Within DFT-r2SCAN, MgTe2 in Pnnm is found to have a G of 20 GPa and a Young's modulus (Y) of 51 GPa.

Within DFT-r2SCAN, V2Mn4Al3 in P-3m1, no. 164 is found to have a G of 65.0 GPa, a Young's modulus (Y) of 161 GPa, a Poisson's ratio ν of 0.24, a density ρ of 5.32 g/cm³, a bulk modulus of 103 GPa and a universal anisotropic index of 3.4.

Zr5GaSn3 in P63/mcm was studied in DFT-r2SCAN, where its G equals 75.3 GPa, its Young's modulus (Y) equals 186 GPa, its Poisson's ratio ν equals 0.23, its density ρ equals 7.59 g/cm³, its bulk modulus equals 115 GPa and its universal anisotropic index equals 0.02.

ScGaO3 in P63/mmc, no. 194 was studied in DFT-r2SCAN, where its G equals 93 GPa and its Young's modulus (Y) equals 242 GPa.

Y2FeCrO6 in P21/c was studied in DFT-r2SCAN, where its G equals 95 GPa and its Young's modulus (Y) equals 247 GPa.

Within DFT-r2SCAN, PbZr2GeO8 in I-42m is found to have a G of 56 GPa and a Young's modulus (Y) of 153 GPa.

Within DFT-r2SCAN, ScNi in Pnma, no. 62 is found to have a G of 29 GPa and a Young's modulus (Y) of 80 GPa.

thulium(III) sulfide in Pnma, no. 62 was studied in DFT-r2SCAN, where its G equals 48.5 GPa, its Young's modulus (Y) equals 123 GPa, its Poisson's ratio ν equals 0.27, its density ρ equals 7.00 g/cm³, its bulk modulus equals 88.1 GPa and its universal anisotropic index equals 0.28. In the lab, it shows a density of 6.83 g/cm³ (III, Sb2S3 type, single crystal, directly measured density).

Within DFT-r2SCAN, AlMoO3 in R-3, no. 148 is found to have a G of 116 GPa and a Young's modulus (Y) of 299 GPa.

C14H6Dy2K2O18 in P-1, no. 2 was studied in r2SCAN+rVV10, where its G equals 17.6 GPa, its Young's modulus (Y) equals 45.6 GPa, its Poisson's ratio ν equals 0.30, its density ρ equals 3.01 g/cm³, its bulk modulus equals 34.4 GPa and its universal anisotropic index equals 2.3.

Y2Ge in P-62m, no. 189 was studied in DFT-r2SCAN, where its G equals 44 GPa and its Young's modulus (Y) equals 108 GPa.

Within r2SCAN+rVV10, CaSn2S4 in Pnma, no. 62 is found to have a G of 15.9 GPa, a Young's modulus (Y) of 42.3 GPa, a Poisson's ratio ν of 0.33, a density ρ of 3.56 g/cm³, a bulk modulus of 41.7 GPa and a universal anisotropic index of 0.28.